DFT results

Q: What does r2SCAN+rVV10 give for orthorhombic C8H4IMnO3 (space group P2_12_12_1)?
A: The modulus of the iodine nuclear quadrupole coupling e²Qq/h is 2003 MHz and the highest zero-field quadrupole resonance frequency of the I nuclei is 601 MHz.

Q: What does r2SCAN+rVV10 give for tetragonal Ca4SbAs2 (space group I-42d)?
A: The modulus of the antimony nuclear quadrupole coupling e²Qq/h is 83.6 MHz, the highest zero-field quadrupole resonance frequency of the Sb nuclei is 25.1 MHz, the zz component of the As electric-field-gradient tensor in its principal axis system is -5.58 ×10²¹ V/m², the As-site field-gradient asymmetry parameter is 0.47, the modulus of the arsenic nuclear quadrupole coupling e²Qq/h is 41.9 MHz and the highest zero-field quadrupole resonance frequency of the As nuclei is 21.7 MHz.

Q: What does r2SCAN give for ScHfFeCo (space group P4mm)?
A: The modulus of the hafnium nuclear quadrupole coupling e²Qq/h is 577 MHz, the highest zero-field quadrupole resonance frequency of the Hf nuclei is 124 MHz, the zz component of the Fe electric-field-gradient tensor in its principal axis system is 0.55 ×10²¹ V/m², the Fe-site field-gradient asymmetry parameter is 0.00, the zz component of the Co electric-field-gradient tensor in its principal axis system is -1.59 ×10²¹ V/m² and the Co-site field-gradient asymmetry parameter is 0.00.

Q: What does r2SCAN give for LaSc2Ga3 (space group P4/mmm)?
A: The modulus of the scandium nuclear quadrupole coupling e²Qq/h is 2.69 MHz and the highest zero-field quadrupole resonance frequency of the Sc nuclei is 0.575 MHz.

Task: estimate the r2SCAN result for Ca3Cu4Zn4 (space group I-43m).
Answer: modulus of the copper nuclear quadrupole coupling e²Qq/h 5.56 MHz, highest zero-field quadrupole resonance frequency of the Cu nuclei 2.78 MHz, zz component of the Zn electric-field-gradient tensor in its principal axis system -6.34 ×10²¹ V/m², Zn-site field-gradient asymmetry parameter 0.00, modulus of the zinc nuclear quadrupole coupling e²Qq/h 18.7 MHz and highest zero-field quadrupole resonance frequency of the Zn nuclei 5.61 MHz

Task: estimate the r2SCAN result for hexagonal Mn3Pd2Au3 (space group P-62m).
Answer: modulus of the palladium nuclear quadrupole coupling e²Qq/h 21.4 MHz and highest zero-field quadrupole resonance frequency of the Pd nuclei 5.80 MHz

Task: estimate the r2SCAN result for Ti2MnAl3 (space group P63/mmc).
Answer: modulus of the manganese nuclear quadrupole coupling e²Qq/h 8.06 MHz, highest zero-field quadrupole resonance frequency of the Mn nuclei 2.27 MHz, zz component of the Al electric-field-gradient tensor in its principal axis system -1.37 ×10²¹ V/m², Al-site field-gradient asymmetry parameter 0.79, modulus of the aluminum nuclear quadrupole coupling e²Qq/h 4.86 MHz and highest zero-field quadrupole resonance frequency of the Al nuclei 1.33 MHz

Task: estimate the r2SCAN result for orthorhombic ZnScInS3 (space group Cmcm).
Answer: modulus of the scandium nuclear quadrupole coupling e²Qq/h 12.7 MHz, highest zero-field quadrupole resonance frequency of the Sc nuclei 2.73 MHz, zz component of the In electric-field-gradient tensor in its principal axis system -1.45 ×10²¹ V/m², In-site field-gradient asymmetry parameter 0.83, modulus of the indium nuclear quadrupole coupling e²Qq/h 27.1 MHz and highest zero-field quadrupole resonance frequency of the In nuclei 4.26 MHz

Task: estimate the r2SCAN result for tetragonal YRh4ZnAl2 (space group P4/mmm).
Answer: modulus of the zinc nuclear quadrupole coupling e²Qq/h 0.807 MHz and highest zero-field quadrupole resonance frequency of the Zn nuclei 0.242 MHz

Q: What does r2SCAN give for trigonal Ca6N3HBr2 (space group P-3m1)?
A: The modulus of the bromine nuclear quadrupole coupling e²Qq/h is 81.3 MHz and the highest zero-field quadrupole resonance frequency of the Br nuclei is 40.6 MHz.

Task: estimate the r2SCAN result for orthorhombic HfNbAs (space group Pnma).
Answer: modulus of the niobium nuclear quadrupole coupling e²Qq/h 41.3 MHz, highest zero-field quadrupole resonance frequency of the Nb nuclei 6.79 MHz, zz component of the As electric-field-gradient tensor in its principal axis system 5.91 ×10²¹ V/m², As-site field-gradient asymmetry parameter 0.02, modulus of the arsenic nuclear quadrupole coupling e²Qq/h 44.5 MHz and highest zero-field quadrupole resonance frequency of the As nuclei 22.2 MHz

Q: What does r2SCAN+rVV10 give for tetragonal RbBaNpS4 (space group I4mm)?
A: The modulus of the barium nuclear quadrupole coupling e²Qq/h is 25.6 MHz and the highest zero-field quadrupole resonance frequency of the Ba nuclei is 12.8 MHz.